| Formula | Symmetry | Method | Result |
|---|---|---|---|
| TiNiSi-type TbPdAl | - | r2SCAN | interband ε2 (0.5 eV) 44; interband ε2 (0.75 eV) 36; interband ε2 (1 eV) 39; interband ε2 (1.25 eV) 36; interband ε2 (1.5 eV) 30; interband ε2 (2 eV) 18 |
| MgS/In₀.₃₇₅Ga₀.₆₂₅As₀.₂₅P₀.₇₅ heterostructure on a (110) GaAs substrate | - | HSE06 + SOC | hole barrier from the first layer into the second -2.307 eV; computed first layer's gap 4.532 eV; computed second layer's gap 1.703 eV |
| trigonal TaV₈W₃ | #156 | r2SCAN | permittivity at 633 nm (ε1) 9.4; permittivity at 633 nm (ε2) 37 |
| tetragonal Tl₄CrBr₆ | #128 | r2SCAN+U+rVV10 | energy above hull 0.0 meV/atom; density 6.67 g/cm³; formation energy with spin-orbit coupling -0.899 eV/atom |